DFT results

According to r2SCAN + spin-orbit coupling, mobile electrons in CaZnO$_2$ (P3$_1$21) has a S at carrier concentration 1e+18 cm⁻³ and T = 600 K of -466 μV K⁻¹, a S at carrier concentration 1e+19 cm⁻³ and T = 600 K of -272 μV K⁻¹ and a S at carrier concentration 1e+20 cm⁻³ and T = 600 K of -106 μV K⁻¹.